DFT results

monoclinic CrBeCsF$_{6}$ (#11) | PBE+U | unit cell volume (Z = 2) 287.3 Å³ | volume per atom 15.96 Å³
tetragonal AlCu$_{2}$Ag (#139) | MACE-MPA-0 (machine-learned potential) | unit cell volume (Z = 2) 112.3 Å³
cubic Pd$_{3}$Li (#221) | DFT-PBE | unit cell volume (Z = 1) 58.70 Å³
hexagonal Li3Sb (P63/mmc) | DFT-r2SCAN | unit cell volume (8 atoms) 157.2 Å³
tetragonal W (#139) | DFT-HSE06 | unit cell volume (2 atoms) 32.37 Å³
CaFeIrSi2 (I-4m2) | DFT-r2SCAN | unit cell volume 162.5 Å³ | number of atoms in the cell 10
orthorhombic PdRb$_{2}$SSe (#36) | PET-MAD-S 1.6 (machine-learned potential) | unit cell volume 576.1 Å³ | number of atoms in the cell 20
V$_{3}$K$_{2}$O$_{8}$ fresnoite | DFT-r2SCAN | unit cell volume (26 atoms) 414.4 Å³ | volume per atom 15.94 Å³
orthorhombic NiZrSi$_{2}$ (#31) | DFT (LDA) | unit cell volume 110.1 Å³ | number of atoms in the cell 8 | volume per atom 13.76 Å³
tetragonal Ag$_{5}$CrP (#123) | MACE-MPA-0 (machine-learned potential) (remark: not the ground state) | unit cell volume (Z = 1) 128.5 Å³
tetragonal CdMg$_{4}$O$_{5}$ (#87) | DFT-r2SCAN | unit cell volume 203.2 Å³ | number of atoms in the cell 20
tetragonal Ag$_{5}$Sc$_{2}$ (#139) | DFT-PBEsol | unit cell volume 257.3 Å³ | number of atoms in the cell 14 | volume per atom 18.38 Å³
Ca2Ge (Fm-3m) | MACE-MPA-0 (machine-learned potential) | unit cell volume 365.4 Å³ | number of formula units Z 4 | volume per atom 30.45 Å³
hexagonal Pd$_{3}$Mg$_{2}$Sc$_{3}$ (#193) | DFT-r2SCAN | unit cell volume 299.7 Å³ | number of atoms in the cell 16 | volume per atom 18.73 Å³
orthorhombic SnSc$_{2}$Te (#63) | DFT-r2SCAN | unit cell volume (Z = 4) 393.3 Å³
ZnAt2 (P42/nmc) | r2SCAN+rVV10 | unit cell volume (6 atoms) 232.4 Å³
rhombohedral Y$_{2}$GeC (#166) | r2SCAN+SOC | unit cell volume (hexagonal axes) 249.6 Å³ | number of atoms in the cell 12
orthorhombic RhLaSi$_{2}$ (#63) | DFT-PBEsol | unit cell volume 301.1 Å³ | number of formula units Z 4 | volume per atom 18.82 Å³
Hf2Zr2NbC3N2 (Imm2) | DFT-PBEsol | unit cell volume 236.5 Å³ | number of atoms in the cell 20
monoclinic Co$_{3}$FeSr$_{4}$N$_{8}$ (#8) | PET-OMat-S (machine-learned potential) | unit cell volume 452.7 Å³ | number of formula units Z 2 | volume per atom 14.15 Å³
tetragonal Al$_{3}$Mn$_{4}$Si$_{5}$ (#99) | DFT-r2SCAN | unit cell volume 141.7 Å³ | number of formula units Z 1
In4PAsSb2 (Amm2) | HISS | unit cell volume 484.3 Å³ | number of formula units Z 2
tetragonal TlLa$_{2}$MgN (#123) | r2SCAN-L | unit cell volume (5 atoms) 119.4 Å³ | volume per atom 23.87 Å³
rhombohedral SbI3 (R-3) | PBE+D3(BJ) | unit cell volume (hexagonal axes, 24 atoms) 967.4 Å³